Simulation summary

formula  symmetry  method  ħω_p,a [eV]  c-axis plasma frequency [eV]
hexagonal ErNiP  P6_3/mmc, #194  r2SCAN  3.9  3.3